PbTiO3 (C2/c) was studied in r2SCAN shifted to the HSE06 gap, where its zero-frequency electronic refractive index equals 2.20, its optical dielectric constant equals 4.85, its refractive index at 589 nm equals 2.29, its Δn(λ → ∞) equals 0.123, its birefringence value (Δn) at λ = 589 nm equals 0.144 and its Abbe number V$_{d}$ equals 19. Experiment gives PbTiO3 (P4mm) a refractive index of 2.6977 (at 589 nm) and an electronic permittivity of 7 (300 K).